Ba2AlTaO6 [P4/mmm]
functional: PBE
cell volume (Z = 1): 131.6 Å³
volume per atom: 13.16 Å³

Zn3TeO6 [No. 15]
functional: r2SCAN
volume of the unit cell (Z = 12): 1361 Å³

Y2FeGa8 [No. 123]
functional: r2SCAN
conventional cell volume: 198.3 Å³
number of formula units Z: 1

KSbS2 [C2/c]
functional: HSE06+D3
cell volume V (16 atoms): 433.0 Å³

hexagonal FeInO3 [No. 194]
functional: r²SCAN+U
unit cell volume (10 atoms): 118.2 Å³

Ga2Al3As5 [No. 160]
functional: GFN1-xTB (tight binding)
unit cell volume (hexagonal axes): 678.0 Å³
number of formula units Z: 3

ScAlN2 [R-3m]
functional: PET-MAD-S 1.6 (machine-learned potential)
cell volume V (hexagonal axes): 117.0 Å³
number of atoms in the cell: 12

Cs2PdI2Br4 [No. 139]
functional: rev-vdW-DF2
unit cell volume: 642.5 Å³
number of atoms in the cell: 18
volume per atom: 35.70 Å³

RbAuO [No. 139]
functional: MACE-MPA-0 (machine-learned potential)
volume of the unit cell: 608.2 Å³
number of atoms in the cell: 24
volume per atom: 25.34 Å³

Bi2Po [No. 11]
functional: r²SCAN+rVV10
cell volume V: 234.5 Å³
number of atoms in the cell: 6

BiCuSe2 [No. 156]
functional: r²SCAN+rVV10
conventional cell volume (4 atoms): 96.48 Å³
volume per atom: 24.12 Å³

Sn3HfO8 [Pmmm]
functional: PBEsol
conventional cell volume (12 atoms): 147.2 Å³
volume per atom: 12.26 Å³

Ti3W2ReSi12 [No. 181]
functional: r2SCAN
unit cell volume: 726.8 Å³
number of formula units Z: 3
volume per atom: 13.46 Å³

Mn2NbN2H [No. 194]
functional: PBE
cell volume: 106.2 Å³
number of formula units Z: 2
volume per atom: 8.850 Å³

Sc2S3 [C2/c]
functional: HSE06
unit cell volume (Z = 4): 424.4 Å³

ScCu2GaO4 [No. 164]
functional: PET-OMat-S (machine-learned potential)
unit cell volume (Z = 1): 98.06 Å³
volume per atom: 12.26 Å³

Sc2Pt6B [No. 225]
functional: LDA
cell volume V (36 atoms): 526.5 Å³
volume per atom: 14.63 Å³

Y3Rh2 [No. 127]
functional: r2SCAN
unit-cell volume (10 atoms): 228.1 Å³

Ti3Fe2Ga3 [No. 189]
functional: HSEsol
conventional cell volume: 110.1 Å³
number of formula units Z: 1
volume per atom: 13.76 Å³

ScGaO3 [C2/m]
functional: SevenNet-0 (machine-learned potential)
cell volume (Z = 4): 243.2 Å³
volume per atom: 12.16 Å³

OsRu3Sb8 [No. 12]
functional: PET-OMat-S (machine-learned potential)
unit cell volume (24 atoms): 525.4 Å³
volume per atom: 21.89 Å³

orthorhombic LaScO3 [No. 62]
functional: revPBE+D3
unit-cell volume: 265.2 Å³
number of formula units Z: 4

KLu2NbO6 [No. 12]
functional: HSE06
cell volume (40 atoms): 540.5 Å³

AgNi3In [C2/m]
functional: LDA
volume of the unit cell: 264.7 Å³
number of formula units Z: 4

Sr2PbO2S2 [C2/m]
functional: MACE-MPA-0 (machine-learned potential)
unit cell volume: 305.1 Å³
number of atoms in the cell: 14

In2SnTe [No. 122]
functional: r2SCAN
volume of the unit cell (Z = 4): 585.0 Å³
volume per atom: 36.56 Å³

Pd8Ga6SnGe [No. 146]
functional: MACE-MPA-0 (machine-learned potential)
conventional cell volume (hexagonal axes): 752.4 Å³
number of atoms in the cell: 48

InGa3As4 [No. 221]
functional: HSE06
volume of the conventional unit cell (8 atoms): 160.4 Å³

LaNiC2 [No. 38]
functional: r2SCAN
unit-cell volume: 111.3 Å³
number of formula units Z: 2

Sr2Sc2O5 [No. 12]
functional: SevenNet-l3i5+D3(BJ) (machine-learned potential)
volume of the conventional unit cell (18 atoms): 264.8 Å³

Bi2CdS4 [No. 12]
functional: r²SCAN+D4
cell volume V (Z = 4): 687.1 Å³

AlHf15N8 [No. 44]
functional: r2SCAN
cell volume V: 727.2 Å³
number of atoms in the cell: 48